Simulation summary

When the Ge center in Al₃₆Ga₁₂N₄₈ is calculated with VASP (PBEsol, Makov-Payne), the depth of the (+/−) level is -0.111 eV and the photoionization energy is 1.46 eV. We ran VASP (PBEsol, Makov-Payne) on the O center in Al₄₂Ga₄In₂N₄₈ and found that its depth of the (+/−) level is -0.452 eV and its photoionization energy is 0.942 eV.